Calculated properties

DFT (r2SCAN) run on LaPd4Ag in F-43m finished: unscreened plasma energy of free electrons = 3.97 eV, lowest plasmon = 9.23 eV, sunlight absorbed by an opaque piece = 43 %, daylight through a 10 nm film = 22 %, mean interband ε2 from 800 to 2500 nm = 33